{"formula": "MgIn2Se4", "sg": "I-42m", "xc": "WC", "unit-cell volume [Å³]": 387.9, "number of formula units Z": 2}
{"formula": "orthorhombic CsAuMgTe2", "sg": "Cmme, orthorhombic", "xc": "r2SCAN+rVV10", "unit-cell volume [Å³]": 699.3, "number of atoms in the cell": 20}
{"formula": "cubic KRaEuWO6", "sg": "F-43m, cubic", "xc": "DFT (r2SCAN)", "unit-cell volume [Å³]": 607.2, "number of formula units Z": 4}
{"formula": "hexagonal Zr3Ti2Sn3C", "sg": "P6_3/mcm, hexagonal", "xc": "DFT (r2SCAN)", "unit-cell volume [Å³]": 337.7, "number of atoms in the cell": 18}
{"formula": "monoclinic DyPt8P2", "sg": "C2/m, monoclinic", "xc": "DFT (r2SCAN)", "unit-cell volume (Z = 2) [Å³]": 356.4, "volume per atom [Å³]": 16.20}
{"formula": "Tl3AsSe3", "sg": "R3m", "xc": "DFT-PBE", "unit-cell volume (hexagonal axes, 21 atoms) [Å³]": 660.4}
{"formula": "tetragonal Rb2AsCl5", "sg": "I4mm, tetragonal", "xc": "r2SCAN+D4", "unit-cell volume [Å³]": 490.1, "number of atoms in the cell": 16, "volume per atom [Å³]": 30.63}
{"formula": "Sc3Ag3Te2Se4", "sg": "C2/m", "xc": "DFT (r2SCAN)", "unit-cell volume [Å³]": 562.1, "number of atoms in the cell": 24, "volume per atom [Å³]": 23.42}
{"formula": "trigonal Y3PtZn2", "sg": "P-3m1, trigonal", "xc": "DFT-PBEsol", "unit-cell volume (6 atoms) [Å³]": 127.6, "volume per atom [Å³]": 21.26}
{"formula": "SnGe2Se3", "sg": "P-3m1", "xc": "PET-MAD-S 1.6 (machine-learned potential)", "unit-cell volume (Z = 1) [Å³]": 144.1}
{"formula": "tetragonal DySnO", "sg": "P4/nmm, tetragonal", "xc": "DFT-PBEsol", "remark": "not the ground state", "unit-cell volume (6 atoms) [Å³]": 119.0}
{"formula": "rhombohedral TiSn3S7Se", "sg": "R3m, rhombohedral", "xc": "DFT-PBEsol", "unit-cell volume (hexagonal axes, Z = 3) [Å³]": 816.2}
{"formula": "orthorhombic InGaSe2", "sg": "I222, orthorhombic", "xc": "DFT (r2SCAN)", "unit-cell volume [Å³]": 417.8, "number of formula units Z": 4}
{"formula": "tetragonal B8As4BiSb3", "sg": "I-4m2, tetragonal", "xc": "DFT-PBE", "unit-cell volume [Å³]": 521.9, "number of atoms in the cell": 32}
{"formula": "hexagonal CaCdGeSe3", "sg": "P-6, hexagonal", "xc": "PET-OMat-S (machine-learned potential)", "unit-cell volume [Å³]": 165.3, "number of formula units Z": 1}
{"formula": "monoclinic Sr2SiS4", "sg": "P2_1, monoclinic", "xc": "DFT (r2SCAN)", "unit-cell volume [Å³]": 346.5, "number of formula units Z": 2}